Computed values

When Ga on Si's site in amorphous Si3N4 is calculated with hybrid DFT (HSE06) (remark: this method missed its lab check in oxides; a learned potential made the glass; only 2 of 6 sites gave a value), the standard deviation over sites of the vertical charge transition level above the VBM, charge 0 to -1 is 0.43 eV.
When a substitutional selenium impurity at the oxygen site (SeO) in amorphous silicon-oxygen (33.3 at.% Si and 66.7 at.% O) is calculated with hybrid DFT (HSE06) (remark: this method missed its lab check; a learned potential made the glass; HSE06 spreads holes too much in silica; only 2 of 6 sites gave a value), the standard deviation over sites of the vertical charge transition level above the VBM, charge +1 to +2 is 1.00 eV.